Formula, Symmetry, Theory, Result
tetragonal Ir2AuZn3, "P4/mmm, no. 123", r²SCAN, unit-cell volume (6 atoms) 84.96 Å³
cubic K2ZrIrO6, "Fm-3m, no. 225", r²SCAN, unit-cell volume (40 atoms) 516.4 Å³; volume per atom 12.91 Å³
Ag3PS4, Pmn21, r²SCAN, unit-cell volume 343.5 Å³; number of formula units Z 2
Nb3Mo3PtAl, R3, PBEsol, "unit-cell volume (hexagonal axes, Z = 3) 382.7 Å³; volume per atom 15.95 Å³"
Ga2Al3As3Sb2, I-4m2, HSE06, unit-cell volume 507.9 Å³; number of formula units Z 2
monoclinic La2YBiTe2, "C2, no. 5", r²SCAN, unit-cell volume (Z = 2) 401.7 Å³
orthorhombic Zr3Sn3N8, "Imm2, no. 44", PBE, unit-cell volume 385.7 Å³; number of atoms in the cell 28
orthorhombic Cd3ZnTeS3, "Pmm2, no. 25", r²SCAN, unit-cell volume (8 atoms) 208.5 Å³
tetragonal YMn6Ge2, "I4/mmm, no. 139", r²SCAN+rVV10, unit-cell volume 297.5 Å³; number of formula units Z 2
monoclinic Co2Pt2PdNi, "C2/m, no. 12", EAM (force field), unit-cell volume (Z = 2) 154.3 Å³
cubic V2CrMn, "Fm-3m, no. 225", PET-OMat-S (machine-learned potential), unit-cell volume 193.3 Å³; number of atoms in the cell 16
tetragonal Ca2Pb2AsP, "P4mm, no. 99", mBEEF, unit-cell volume (6 atoms) 170.0 Å³; volume per atom 28.33 Å³
IrSiPo, P21/c, r²SCANh, unit-cell volume 246.0 Å³; number of atoms in the cell 12
monoclinic YS2 (yttrium disulfide), "P21/c, no. 14", r²SCAN+rVV10, unit-cell volume (12 atoms) 239.6 Å³; volume per atom 19.97 Å³
Ti4C2TeSe, P-6m2, r²SCAN, unit-cell volume 114.0 Å³; number of formula units Z 1
MnP-type nickel monosilicide, -, PBEsol, unit-cell volume 94.55 Å³; number of atoms in the cell 8